With r²SCAN, we obtain for a random alloy of In0.875Mn0.125N [P63mc] a mixing enthalpy of 51.5 meV per atom, a symmetric Margules parameter W of 0.941 eV per shared site, a net magnetic spin moment μ_spin of 0.00 μB per atom, a crystallographic density Dx of 6.69 g/cm^3 and a deviation from Vegard's law, (V − V_Vegard)/V_Vegard of 0.8 %.
Calculations on a random mixed crystal of W1−xFex (x = 0.5) [Im-3m] with r²SCAN yield a mixing enthalpy of 190.7 meV per atom, a symmetric Margules parameter W of 0.763 eV per shared site, a net magnetic spin moment μ_spin of 1.14 μB per atom, a crystallographic density Dx of 14.32 g/cm^3 and a deviation from Vegard's law, (V − V_Vegard)/V_Vegard of 1.2 %.
With r2SCAN+U, we obtain for a random alloy of V1.25In0.75O3 [C2/c] a mixing enthalpy of 48.6 meV per atom, a symmetric Margules parameter W of 0.519 eV per shared site, a crystallographic density Dx of 5.89 g/cm^3 and a deviation from Vegard's law, (V − V_Vegard)/V_Vegard of 0.6 %.
Calculations on a random mixed crystal of CdxSn1−xSe (x = 0.875) [P63mc] with r2SCAN+rVV10 (remark: The cell didn't keep the structure that is given, since its atoms moved up to 0.9 Å from their sites, so its values are those of a distorted form) yield a mixing enthalpy of 25.9 meV per atom, a symmetric Margules parameter W of 0.473 eV per shared site, a crystallographic density Dx of 5.57 g/cm^3 and a deviation from Vegard's law, (V − V_Vegard)/V_Vegard of -1.4 %.
With r²SCAN, we obtain for a random mixed crystal of TaVC [P-3m1] a mixing enthalpy of 52.8 meV per atom, a symmetric Margules parameter W of 0.317 eV per shared site, a crystallographic density Dx of 10.89 g/cm^3 and a deviation from Vegard's law, (V − V_Vegard)/V_Vegard of 1.5 %.
With r²SCAN, we obtain for a random alloy of Nb0.5Ta0.5FeP [Pnma] a mixing enthalpy of -0.7 meV per atom, a symmetric Margules parameter W of -0.008 eV per shared site, a crystallographic density Dx of 9.91 g/cm^3 and a deviation from Vegard's law, (V − V_Vegard)/V_Vegard of 0.0 %.
With r²SCAN, we obtain for a random mixed crystal of SrxBa1−xO2 (x = 0.743) [I4/mmm] a mixing enthalpy of 7.2 meV per atom, a symmetric Margules parameter W of 0.114 eV per shared site, a crystallographic density Dx of 4.89 g/cm^3 and a deviation from Vegard's law, (V − V_Vegard)/V_Vegard of 2.7 %.
Calculations on a random mixed crystal of CuAlxGa1−xTe2 (x = 0.875) [I-42d] with r2SCAN+rVV10 yield a mixing enthalpy of 0.2 meV per atom, a symmetric Margules parameter W of 0.007 eV per shared site, a crystallographic density Dx of 5.40 g/cm^3 and a deviation from Vegard's law, (V − V_Vegard)/V_Vegard of 0.0 %.
Calculations on a random mixed crystal of Pt3In0.5Zr0.5 [Pm-3m] with r²SCAN yield a mixing enthalpy of -37.1 meV per atom, a symmetric Margules parameter W of -0.593 eV per shared site, a crystallographic density Dx of 17.62 g/cm^3 and a deviation from Vegard's law, (V − V_Vegard)/V_Vegard of 0.0 %.
With r2SCAN+rVV10, we obtain for a random mixed crystal of WxV1−xS2 (x = 0.95) [R3m] a mixing enthalpy of 0.7 meV per atom, a symmetric Margules parameter W of 0.047 eV per shared site, a net magnetic spin moment μ_spin of 0.00 μB per atom, a crystallographic density Dx of 7.43 g/cm^3 and a deviation from Vegard's law, (V − V_Vegard)/V_Vegard of -0.6 %.
Calculations on a random mixed crystal of Cu2Zn0.25Mg0.75SiS4 [Pmn21] with r²SCAN yield a mixing enthalpy of 0.8 meV per atom, a symmetric Margules parameter W of 0.034 eV per shared site, a crystallographic density Dx of 3.58 g/cm^3 and a deviation from Vegard's law, (V − V_Vegard)/V_Vegard of 0.0 %.
With r2SCAN+rVV10, we obtain for a random alloy of Bi2S0.75Se2.25 [Pnma] a mixing enthalpy of 5.1 meV per atom, a symmetric Margules parameter W of 0.045 eV per shared site, a crystallographic density Dx of 7.44 g/cm^3 and a deviation from Vegard's law, (V − V_Vegard)/V_Vegard of 0.3 %.
With r2SCAN+rVV10, we obtain for a random mixed crystal of Bi2Sb2GeTe7 [P-3m1] a mixing enthalpy of 0.7 meV per atom, a symmetric Margules parameter W of 0.009 eV per shared site, a crystallographic density Dx of 6.89 g/cm^3 and a deviation from Vegard's law, (V − V_Vegard)/V_Vegard of 0.3 %.
With r²SCAN, we obtain for a random mixed crystal of ScxZr1−xAl3 (x = 0.5) [Pm-3m] a mixing enthalpy of -8.0 meV per atom, a symmetric Margules parameter W of -0.127 eV per shared site, a crystallographic density Dx of 3.63 g/cm^3 and a deviation from Vegard's law, (V − V_Vegard)/V_Vegard of -0.1 %.
Calculations on a random alloy of Ge0.75Fe0.25Se2 [I-42d] with r2SCAN+rVV10 yield a mixing enthalpy of 31.3 meV per atom, a symmetric Margules parameter W of 0.500 eV per shared site, a crystallographic density Dx of 4.86 g/cm^3 and a deviation from Vegard's law, (V − V_Vegard)/V_Vegard of 0.0 %.
Calculations on a random mixed crystal of Cu3As0.5Fe0.5S4 [I-42m] with r²SCAN yield a mixing enthalpy of -2.0 meV per atom, a symmetric Margules parameter W of -0.064 eV per shared site, a net magnetic spin moment μ_spin of 0.19 μB per atom, a crystallographic density Dx of 4.46 g/cm^3 and a deviation from Vegard's law, (V − V_Vegard)/V_Vegard of 0.0 %.